Calculated properties

At the mBEEF level, a neutral O vacancy ($\mathrm{V_{O}}$) in Sc$_{6}$Ga$_{2}$O (space group Fm$\bar{3}$m) (36-atom host supercell) shows a density of states within about 0.4 eV of the Fermi energy of 0.999 states/eV per atom.
According to HSE06, a neutral Cl vacancy ($\mathrm{Vac_{Cl}}$) in K$_{2}$AgVCl$_{6}$ (space group P$\bar{3}$m1) (30-atom host supercell) (remark: doubtful: the average over energy may be far from the value at the Fermi level itself, and can even change the other way) has a density of states within about 0.4 eV of the Fermi energy of 0.184 states/eV per atom and a spin polarisation in the vicinity of the Fermi level of 100 %.
According to PBEsol, Sc replacing Ru ($\mathrm{Sc_{Ru}}$) in B2 TiRu (dopant: Sc, 12.5%) has a density of states within about 0.4 eV of the Fermi energy of 0.633 states/eV per atom.
At the PBEsol level, V2Pd (space group P4/nmm) shows a density of states within about 0.4 eV of the Fermi energy of 0.937 states/eV per atom.
According to mBEEF, a neutral As vacancy ($\mathrm{V_{As}}$) in BaPd$_{2}$PAs (space group I4/mmm) (30-atom host supercell) has a density of states within about 0.4 eV of the Fermi energy of 0.348 states/eV per atom.
At the WC level, Sc$_{3}$RuAg$_{2}$ (space group P4/mmm) shows a density of states within about 0.4 eV of the Fermi energy of 0.733 states/eV per atom.
According to HSE06, Ga replacing Zn ($\mathrm{Ga_{Zn}}$) in Ca$_{2}$Rh$_{3}$Zn (space group R$\bar{3}$m) (1 out of 4) has a density of states within about 0.4 eV of the Fermi energy of 0.409 states/eV per atom.
At the TASK level, VMoAlGe$_{3}$ (space group Cm) (keeping the VMoSiGe$_{3}$ lattice) shows a density of states within about 0.4 eV of the Fermi energy of 0.429 states/eV per atom.
According to v2-sregTM, Y2Sb (space group I4/mmm) has a density of states within about 0.4 eV of the Fermi energy of 1.067 states/eV per atom.
At the r2SCAN level, Ta$_{5}$Ni$_{4}$P$_{4}$ (space group P$\bar{1}$) shows a density of states within about 0.4 eV of the Fermi energy of 0.375 states/eV per atom.
At the r2SCAN level, a neutral native Si interstitial ($\mathrm{Si_{i}}$) in FeB-type hafnium monosilicide (32-atom host supercell) shows a density of states within about 0.4 eV of the Fermi energy of 0.314 states/eV per atom.
At the HSE06 level, Nb replacing Pd ($\mathrm{Nb_{Pd}}$) in Pd$_{2}$In$_{3}$ (space group P$\bar{3}$m1) (dopant: Nb, 5.56%) shows a density of states within about 0.4 eV of the Fermi energy of 0.281 states/eV per atom.
According to r2SCAN, Co replacing Pt ($\mathrm{Co_{Pt}}$) in SrMgHfPt$_{2}$ (space group I$\bar{4}$m2) (1 out of 10) has a density of states within about 0.4 eV of the Fermi energy of 0.600 states/eV per atom.
At the HSE12 level, Sr replacing Rh ($\mathrm{Sr_{Rh}}$) in WRh$_{3}$ (space group P6$_{3}$/mmc) (1 out of 18) shows a density of states within about 0.4 eV of the Fermi energy of 0.428 states/eV per atom.
At the HISS level, Sc$_{10}$SbAs$_{7}$Se$_{2}$ (space group Pm) shows a density of states within about 0.4 eV of the Fermi energy of 0.196 states/eV per atom and an enthalpy of mixing ΔH$_{mix}$ from the I4/m end members Sc$_{5}$Sb$_{4}$Se and Sc$_{5}$As$_{4}$Se of 14.36 meV atom⁻¹.
According to HSE06, a neutral Zn antisite on the Al site ($\mathrm{Zn_{Al}}$) in Sc$_{3}$Zn$_{9}$Al$_{2}$ (space group C2/m) (28-atom host supercell) has a density of states within about 0.4 eV of the Fermi energy of 0.340 states/eV per atom.
According to optPBE-vdW, Nb$_{5}$V$_{5}$Cr$_{2}$ (space group Pmma) ((2+2) SL) has a density of states within about 0.4 eV of the Fermi energy of 1.230 states/eV per atom.
At the LDA level, Ru$_{3}$PtNi$_{2}$ (space group Pmma) shows a density of states within about 0.4 eV of the Fermi energy of 1.448 states/eV per atom.
At the HSE06 level, a neutral Co vacancy ($\mathrm{V_{Co}}$) (next to 2 Al, 8 Co and 2 Ni) in Co$_{5}$Ni$_{2}$Al$_{5}$ (space group C2) (36-atom host supercell) (remark: doubtful: the cells may be in different spin or electronic states, so their differences needn't come from the stated change) shows a density of states within about 0.4 eV of the Fermi energy of 0.237 states/eV per atom, a spin polarisation in the vicinity of the Fermi level of -25.32 %, a total spin moment m$_{s}$ of the cell of 25.33 μ_B and a highest spin magnetic moment among all atomic sites of 1.983 μ_B.
According to OFR2, Ti substituting for W in WB2 (space group R-3m) (12.5% Ti) has a density of states within about 0.4 eV of the Fermi energy of 0.267 states/eV per atom.
According to BEEF-vdW, Y replacing Ir ($\mathrm{Y_{Ir}}$) in IrSn (space group P$\bar{3}$m1) (1 out of 18) has a density of states within about 0.4 eV of the Fermi energy of 0.440 states/eV per atom.
At the HSE12s level, MnPd$_{8}$ (space group I4/mmm) (AFM stacking of FM (001) layers) shows a density of states within about 0.4 eV of the Fermi energy of 0.588 states/eV per atom and a highest spin magnetic moment among all atomic sites of 4.540 μ_B.
At the LDA level, NbWS2Se2 (space group Pm) (+1.6% biaxial strain in the (001) plane) shows a density of states within about 0.4 eV of the Fermi energy of 0.379 states/eV per atom.
According to HLE17, neutral N in an interstitial position ($\mathrm{N_{i}}$) in Ba$_{2}$S (space group P4/nmm) (24-atom host supercell) has a density of states within about 0.4 eV of the Fermi energy of 0.788 states/eV per atom.
At the LDA level, Sr$_{3}$MnBi$_{2}$O$_{9}$ (space group P$\bar{3}$m1) shows a density of states within about 0.4 eV of the Fermi energy of 0.106 states/eV per atom, a spin polarisation in the vicinity of the Fermi level of 19.65 % and a highest spin magnetic moment among all atomic sites of 2.836 μ_B.
According to TM, Pt$_{12}$Ag$_{3}$Sn (space group P4/mmm) has a density of states within about 0.4 eV of the Fermi energy of 0.791 states/eV per atom.
At the vdW-DF-cx level, OsGaO4 (space group P21/c) shows a density of states within about 0.4 eV of the Fermi energy of 0.554 states/eV per atom.
At the PBEsol level, MoZrTi2O8 (space group P422) (at 1.5 GPa) shows a density of states within about 0.4 eV of the Fermi energy of 0.238 states/eV per atom, a spin polarisation in the vicinity of the Fermi level of 43.11 % and a highest spin magnetic moment among all atomic sites of 1.507 μ_B.
At the WC level, SnAu (space group P6/mmm) (1 + 1 superlattice) shows a density of states within about 0.4 eV of the Fermi energy of 0.515 states/eV per atom.
According to r2SCAN+D3(BJ), WVSe$_{3}$Te (space group P3m1) has a density of states within about 0.4 eV of the Fermi energy of 0.221 states/eV per atom, a spin polarisation in the vicinity of the Fermi level of -14.31 % and a highest spin magnetic moment among all atomic sites of 1.152 μ_B.
According to PBEsol, TaNbMn (space group Imma) (AFM stacking of FM (100) layers) has a density of states within about 0.4 eV of the Fermi energy of 1.079 states/eV per atom, a highest spin magnetic moment among all atomic sites of 0.000 μ_B and a ΔE vs. FM start of 7.14 meV per Mn atom.
According to r2SCAN+SOC, Y$_{8}$C$_{2}$BiP$_{3}$ (space group Amm2) has a density of states within about 0.4 eV of the Fermi energy of 0.655 states/eV per atom.